First-principles data

Ca2AuZn7 in P-4m2, tetragonal
functional: r²SCAN
unit cell volume: 187.7 Å³
number of atoms in the cell: 10
volume per atom: 18.77 Å³

Mg3ZnO4 in Pm-3m
functional: CHGNet 0.3.0 (machine-learned potential)
unit-cell volume: 78.21 Å³
number of formula units Z: 1

Mg4VO5 in I4/mmm, tetragonal
functional: r²SCAN
volume of the unit cell (Z = 2): 189.0 Å³

L12 LuPt3
functional: r²SCAN
volume of the unit cell: 66.52 Å³
number of atoms in the cell: 4

Ga5NSb4 in I-4, tetragonal
functional: PET-MAD-S 1.6 (machine-learned potential)
unit cell volume: 483.8 Å³
number of atoms in the cell: 20

SnSi5C6 in Cm, monoclinic
functional: GGA-PBEsol
unit cell volume (24 atoms): 268.7 Å³

scheelite-type rubidium periodate
functional: r²SCAN
conventional cell volume (24 atoms): 457.2 Å³

AgGeSiTe4 in Pbcm, orthorhombic
functional: r2SCAN+rVV10
unit cell volume (56 atoms): 1780 Å³
volume per atom: 31.79 Å³

Cs5CuN2 in Cmcm, orthorhombic
functional: r2SCAN+rVV10
conventional cell volume: 1430 Å³
number of formula units Z: 4

Y2Ni2I in P-3m1, trigonal
functional: r2SCAN+rVV10
volume of the unit cell (10 atoms): 246.7 Å³

Zr3TiSi4 in Pm, monoclinic
functional: GGA-PBEsol
unit cell volume: 133.1 Å³
number of formula units Z: 1

Sr2Bi in I4/mmm
functional: GGA-PBEsol
cell volume (12 atoms): 454.6 Å³

BaMn2N2 in I4/mmm
functional: r²SCAN
conventional cell volume (Z = 2): 145.5 Å³

La2AuGe3Si3 in Amm2, orthorhombic
functional: GGA-PBE
conventional cell volume: 399.8 Å³
number of formula units Z: 2
volume per atom: 22.21 Å³

ZrNbO4 in P-4m2, tetragonal
functional: DFT-LDA
unit-cell volume (Z = 1): 61.73 Å³

La2Ag3Zn in Cm
functional: GGA-PBEsol
unit cell volume: 272.6 Å³
number of formula units Z: 2

Li2GeMoN4 in I-4, tetragonal
functional: PET-OMAD-S (machine-learned potential)
volume of the unit cell (Z = 2): 188.1 Å³

Pd4Ag in R-3m
functional: r²SCAN
volume of the unit cell (hexagonal axes): 230.7 Å³
number of formula units Z: 3

Ru16Ge7Si9 in R3
functional: r²SCAN
volume of the unit cell (hexagonal axes): 1304 Å³
number of formula units Z: 3

InGeSb in C2/m, monoclinic
functional: r2SCAN+rVV10
cell volume: 726.7 Å³
number of formula units Z: 8

ScInAl2N4 in P2/m, monoclinic
functional: PET-OMAD-S (machine-learned potential)
unit-cell volume: 80.39 Å³
number of atoms in the cell: 8

Y4Al3Zn3 in Amm2
functional: GGA-PBEsol
unit cell volume (20 atoms): 423.8 Å³

chromium sulfur bromide (CrSBr) in C2/m, monoclinic
functional: rVV10
conventional cell volume: 264.2 Å³
number of formula units Z: 4

Ta3Rh in Cmcm, orthorhombic
functional: GGA-PBEsol
unit-cell volume: 263.5 Å³
number of atoms in the cell: 16
volume per atom: 16.47 Å³

CrRh4CuGa2 in P4/mmm, tetragonal
functional: r²SCAN
unit-cell volume (Z = 1): 106.2 Å³

Cu2HgSiO4 in I-42m, tetragonal
functional: r2SCAN+rVV10
volume of the unit cell: 189.9 Å³
number of formula units Z: 2

GeSiN2S in P-1
functional: r2SCAN+rVV10
conventional cell volume (30 atoms): 446.7 Å³
volume per atom: 14.89 Å³

K4AuI2Cl in Imma, orthorhombic
functional: GGA-PBEsol
unit-cell volume (Z = 4): 1218 Å³
volume per atom: 38.08 Å³

SnGe3O8 in C222
functional: revTPSS
unit cell volume: 277.9 Å³
number of formula units Z: 2

Cu2Sb-type manganese aluminum germanide in P4/nmm, tetragonal
functional: HSE
remark: doubtful
cell volume: 99.31 Å³
number of atoms in the cell: 6

GeTeS in P-1, triclinic
functional: r2SCAN+rVV10
volume of the unit cell (Z = 8): 702.2 Å³

barium zinc tungstate (Ba2ZnWO6) in Fm-3m, cubic
functional: PBEsol+U
cell volume V: 530.5 Å³
number of formula units Z: 4